DFT results

We ran r2SCAN meta-GGA on 99Ru Mössbauer spectroscopy of Ce₃Ru₄Ge₁₃ in P4₂mc and found that its isomer shift (IS) at the Ru site relative to Ru metal is -0.35 mm/s, its electric quadrupole interaction parameter eQV_zz for ruthenium is 0.19 mm/s and its principal EFG component V_zz at the Ru site is 2.39 ×10²¹ V/m². When In2GaF5 in I4mm is calculated with r2SCAN+rVV10, the minimum gallium–fluorine bond distance d_min is 1.79 Å and the minimum indium–fluorine bond distance d_min is 2.54 Å. When Cs₂WI₆ in Fm3̄m is calculated with r2SCAN+U+rVV10, the E_hull is 6 meV atom⁻¹ and the density ρ is 5.33 g/cm3. When a Co atom occupying a Si lattice site in Ag₂CdSiSe₂S₂ in C2 is calculated with r2SCAN, against HSE06's band edges, the E_C − E_D is 1.39 eV, the acceptor ionization energy is 0.69 eV and the min(E_T − E_V, E_C − E_T) for the deepest defect level is 0.69 eV. We ran r2SCAN+U on Sr₂Cr₃O₈ in P1̄ and found that its F_vib including zero-point energy at 50 K is 68 meV atom⁻¹, its F_vib including zero-point energy at 100 K is 67 meV atom⁻¹, its F_vib including zero-point energy at 200 K is 59 meV atom⁻¹, its F_vib including zero-point energy at 298 K is 44 meV atom⁻¹, its F_vib including zero-point energy at 600 K is -38 meV atom⁻¹ and its F_vib including zero-point energy at 1000 K is -202 meV atom⁻¹. When BaAuIn2Ga in I4mm is calculated with r2SCAN meta-GGA, the bandwidth of hyperbolic dispersion is 0.00 eV and the mean imaginary dielectric constant ε₂ due to interband transitions at wavelengths of 800 to 2500 nm is 21. When Ni₂TeO₆ in P4₂/mnm is calculated with r2SCAN+U, the intraband plasma frequency is 1.03 eV, the Fermi velocity v_F (rms) is 1.58 ×10⁵ m/s, the product of resistivity and mean free path is 83.9 ×10⁻¹⁶ Ω m², the min. plasma freq. is 0.95 eV, the maximum plasma energy ħω_p is 1.07 eV and the resistivity–mean free path product along the best axis is 75.2 ×10⁻¹⁶ Ω m². When Sr4Au4In3Ag in P1 is calculated with PET-OMAD-S (machine-learned potential), the ΔE_f is -0.59 eV per atom.